| Compound | Space group | Method | Volume of the unit cell [Å³] | Number of formula units Z |
|---|---|---|---|---|
| GeF₂ | Pnma | r²SCAN+D4 | 189.2 | 4 |